Computed values

Q: What does r2SCAN+rVV10 give for a film of MgAg(110) on LaLuO3(100) (remark: this method failed a lab check: work of separation)?
A: The separation work is 1.26 J m-2.

Q: What does PBEsol give for a Mo-for-Zn substitution in trirutile ZnTa2O6 (1 in 4) (remark: doubtful: two programs disagree under PBEsol)?
A: The maximum spin magnetic moment on a single atom is 1.134 Bohr magnetons.